Crystal & Space group & Method & Constant-volume heat capacity at 50 K [J/(mol K)] & Constant-volume heat capacity at 100 K [J/(mol K)] & Constant-volume heat capacity at 200 K [J/(mol K)] & Constant-volume heat capacity at 298 K [J/(mol K)] & Constant-volume heat capacity at 600 K [J/(mol K)] & Constant-volume heat capacity at 1000 K [J/(mol K)] \\
\hline
Co3Pt5 & Cmmm & DFT-r2SCAN & 65.6 & 140.0 & 180.8 & 191.2 & 197.6 & 198.4 \\